Na₃Y(CO₃)₃ (space group Ama2); r2SCAN; k²_max (thickness-shear mode): 3.9 %; highest e_31,f under substrate clamping: 0.32 C m⁻²; energy harvesting figure of merit in the optimum orientation: 1.7 GPa
CaCuRhF₆ (space group P4₂nm); r2SCAN; k²_max (thickness-shear mode): 4.3 %; highest e_31,f under substrate clamping: 0.46 C m⁻²; energy harvesting figure of merit in the optimum orientation: 2.2 GPa
Mg₂AlVO₆ (space group R3); r2SCAN; k²_max (thickness-shear mode): 44.3 %; highest e_31,f under substrate clamping: 3.44 C m⁻²; energy harvesting figure of merit in the optimum orientation: 44.9 GPa
Sc3AlO6 (space group Cmc21); r2SCAN; k²_max (thickness-shear mode): 2.7 %; highest e_31,f under substrate clamping: 0.56 C m⁻²; energy harvesting figure of merit in the optimum orientation: 2.2 GPa
MgMnTeO₆ (space group P312); r²SCAN+U and HSE06; k²_max (thickness-shear mode): 0.5 %; highest e_31,f under substrate clamping: 0.33 C m⁻²; energy harvesting figure of merit in the optimum orientation: 0.99 GPa
IrPS (space group P2₁3); r2SCAN; k²_max (thickness-shear mode): 0.0 %; highest e_31,f under substrate clamping: 0.10 C m⁻²; energy harvesting figure of merit in the optimum orientation: 0.08 GPa
HfAuIn (space group F-43m); r2SCAN; k²_max (thickness-shear mode): 0.3 %; highest e_31,f under substrate clamping: 0.21 C m⁻²; energy harvesting figure of merit in the optimum orientation: 0.24 GPa
SrCaZnAsP (space group Cmc2₁); r2SCAN; k²_max (thickness-shear mode): 15.8 %; highest e_31,f under substrate clamping: 1.28 C m⁻²; energy harvesting figure of merit in the optimum orientation: 9.6 GPa
CaCoFeF6 (space group P42nm); r²SCAN+U and HSE06; k²_max (thickness-shear mode): 0.5 %; highest e_31,f under substrate clamping: 0.13 C m⁻²; energy harvesting figure of merit in the optimum orientation: 0.26 GPa
barium germanate (BaGeO₃) (space group P-62m); r2SCAN; k²_max (thickness-shear mode): 0.4 %; highest e_31,f under substrate clamping: 0.11 C m⁻²; energy harvesting figure of merit in the optimum orientation: 0.18 GPa
MgGeSb2 (space group I-42d); r²SCAN+rVV10 and r²SCAN; k²_max (thickness-shear mode): 0.1 %; highest e_31,f under substrate clamping: 0.05 C m⁻²; energy harvesting figure of merit in the optimum orientation: 0 GPa
lutetium pyrogermanate (Lu₂Ge₂O₇) (space group P4₁2₁2); r2SCAN; k²_max (thickness-shear mode): 0.1 %; highest e_31,f under substrate clamping: 0.11 C m⁻²; energy harvesting figure of merit in the optimum orientation: 0.1 GPa
SrGeTeO₆ (space group P312); r2SCAN; k²_max (thickness-shear mode): 0.2 %; highest e_31,f under substrate clamping: 0.15 C m⁻²; energy harvesting figure of merit in the optimum orientation: 0.2 GPa
Hf₂Ni₂AlBi (space group I-42d); r2SCAN; k²_max (thickness-shear mode): 0.0 %; highest e_31,f under substrate clamping: 0.08 C m⁻²; energy harvesting figure of merit in the optimum orientation: 0.03 GPa
Cu2CoSiS4 (space group I-42m); r²SCAN and PBEsol+U; k²_max (thickness-shear mode): 0.7 %; highest e_31,f under substrate clamping: 0.20 C m⁻²; energy harvesting figure of merit in the optimum orientation: 0.4 GPa
GaSiPS (space group P3m1); r²SCAN+rVV10 and r²SCAN; k²_max (thickness-shear mode): 0.2 %; highest e_31,f under substrate clamping: 0.04 C m⁻²; energy harvesting figure of merit in the optimum orientation: 0.02 GPa
SrAg₂TeSe (space group P3m1); r²SCAN+rVV10 and r²SCAN; k²_max (thickness-shear mode): 1.0 %; highest e_31,f under substrate clamping: 0.24 C m⁻²; energy harvesting figure of merit in the optimum orientation: 0.45 GPa
MgZnS2 (space group R3m); r2SCAN; k²_max (thickness-shear mode): 1.7 %; highest e_31,f under substrate clamping: 0.25 C m⁻²; energy harvesting figure of merit in the optimum orientation: 0.95 GPa
Mg₃ZnSe₄ (space group P-43m); r²SCAN+rVV10 and r²SCAN; k²_max (thickness-shear mode): 2.3 %; highest e_31,f under substrate clamping: 0.21 C m⁻²; energy harvesting figure of merit in the optimum orientation: 0.7 GPa
ZnBeSe₂ (space group I-42d); r2SCAN; k²_max (thickness-shear mode): 0.2 %; highest e_31,f under substrate clamping: 0.11 C m⁻²; energy harvesting figure of merit in the optimum orientation: 0.2 GPa
YRhTe (space group F-43m); r2SCAN; k²_max (thickness-shear mode): 0.2 %; highest e_31,f under substrate clamping: 0.13 C m⁻²; energy harvesting figure of merit in the optimum orientation: 0.11 GPa
CoInTeO₆ (space group P312); r²SCAN+U; k²_max (thickness-shear mode): 0.5 %; highest e_31,f under substrate clamping: 0.38 C m⁻²; energy harvesting figure of merit in the optimum orientation: 1.5 GPa